First-principles data

SnCdSeTe (Pm, no. 6); r2SCAN+rVV10; volume of the unit cell 220.7 Å³; number of atoms in the cell 8
SrNb3O6 (P6322); r2SCAN meta-GGA; unit cell volume (Z = 2) 282.2 Å³